{"compound": "tetragonal BiOI", "space_group": "P4/nmm, No. 129", "method": "an optimally tuned hybrid (PBE-based)", "tuned share of exact exchange at short range [%]": 34.3, "spread of the Wannier function that it's tuned on [Å²]": 3.28}